Cr3CoSn2 in P4mm
functional: PET-OMat-S (machine-learned potential)
conventional cell volume (6 atoms): 90.50 Å³

TiSi3O8 in R3m, rhombohedral
functional: rigid-ion Morse (force field)
conventional cell volume (hexagonal axes): 665.4 Å³
number of atoms in the cell: 36

Zn2SnMgO4 in Pmm2, orthorhombic
functional: MACE-MPA-0 (machine-learned potential)
conventional cell volume: 117.5 Å³
number of formula units Z: 1
volume per atom: 14.69 Å³

KRb2As2 in C2/c, monoclinic
functional: r2SCAN+rVV10
conventional cell volume (Z = 4): 726.4 Å³

AlCuTi2 in Pmmm, orthorhombic
functional: MACE-MPA-0 (machine-learned potential)
conventional cell volume (Z = 1): 61.00 Å³

Ca4AsBr5 in C2/m, monoclinic
functional: r2SCAN+rVV10
conventional cell volume: 610.4 Å³
number of formula units Z: 2
volume per atom: 30.52 Å³

HgO in I41/acd, tetragonal
functional: r2SCAN+rVV10
conventional cell volume (Z = 16): 573.8 Å³

2H-AlCuO2 in P63/mmc, hexagonal
functional: PBEsol
conventional cell volume (Z = 2): 79.42 Å³

GeO2 in P63/mmc, hexagonal
functional: LDA
conventional cell volume (Z = 4): 252.1 Å³
volume per atom: 21.01 Å³

YScN2 in R-3m, rhombohedral
functional: PET-MAD-S 1.6 (machine-learned potential)
conventional cell volume (hexagonal axes): 311.7 Å³
number of formula units Z: 6

CuMg2 in Fm-3m, cubic
functional: PBEsol
conventional cell volume: 240.3 Å³
number of atoms in the cell: 12

SnGeTe2 in Pm
functional: rVV10
conventional cell volume: 126.8 Å³
number of formula units Z: 1

Mn3CrO8 in C2/m, monoclinic
functional: MACE-MPA-0 (machine-learned potential)
conventional cell volume (Z = 2): 235.4 Å³
volume per atom: 9.809 Å³

ZnMg4Ca in Pmma, orthorhombic
functional: PBEsol
conventional cell volume (12 atoms): 283.2 Å³

Ni2PtCo in R3m, rhombohedral
functional: EAM (force field)
conventional cell volume (hexagonal axes, 12 atoms): 142.9 Å³

In4S4TeSe in C2/m, monoclinic
functional: r2SCAN
conventional cell volume (20 atoms): 521.4 Å³

Mg2HgS2Se in R3m, rhombohedral
functional: r2SCAN
conventional cell volume (hexagonal axes, 18 atoms): 447.1 Å³
volume per atom: 24.84 Å³

TaCoTi in P3m1
functional: MACE-MPA-0 (machine-learned potential)
conventional cell volume: 44.21 Å³
number of atoms in the cell: 3

Cu2NaKTeSe in C2/m, monoclinic
functional: r2SCAN
conventional cell volume: 576.8 Å³
number of formula units Z: 4

CeNa2Sb2S6 in C2/m, monoclinic
functional: r2SCAN+rVV10
conventional cell volume (22 atoms): 543.6 Å³

ZnMg3O4 in Pmmm, orthorhombic
functional: SCAN+rVV10
conventional cell volume (8 atoms): 74.23 Å³
volume per atom: 9.279 Å³

Al3Zn3Cu3NiCo2 in Cmm2, orthorhombic
functional: r2SCAN+rVV10
conventional cell volume: 289.1 Å³
number of atoms in the cell: 24

Li2Ca2P6O18·8H2O in P-1, triclinic
functional: r2SCAN+rVV10
conventional cell volume (Z = 1): 513.2 Å³
volume per atom: 9.870 Å³

VZrTaN3 in P3, trigonal
functional: r2SCAN
conventional cell volume: 133.8 Å³
number of formula units Z: 2

Ni5Nb in F-43m, cubic
functional: MACE-MPA-0 (machine-learned potential)
conventional cell volume: 290.1 Å³
number of formula units Z: 4

Ga4Ca3Si2 in C2/m, monoclinic
functional: r2SCAN+D3(BJ)-ATM
conventional cell volume: 388.6 Å³
number of atoms in the cell: 18

Cd2MgZn3Se6 in P1
functional: r2SCAN
conventional cell volume (Z = 1): 302.5 Å³

BiPdTm in F-43m, cubic
functional: r2SCAN
conventional cell volume: 289.8 Å³
number of formula units Z: 4

Mg4TiO5 in C2/m
functional: r2SCAN+U
conventional cell volume: 194.0 Å³
number of atoms in the cell: 20

Pb3BaO4 in I4mm, tetragonal
functional: SevenNet-0 (machine-learned potential)
conventional cell volume: 341.5 Å³
number of atoms in the cell: 16

Os2WV2Si in P4/mmm, tetragonal
functional: PBEsol
conventional cell volume (6 atoms): 80.04 Å³
volume per atom: 13.34 Å³

Ni4Co2Fe6Mn3 in P-1, triclinic
functional: r2SCAN
remark: doubtful
conventional cell volume (Z = 1): 178.0 Å³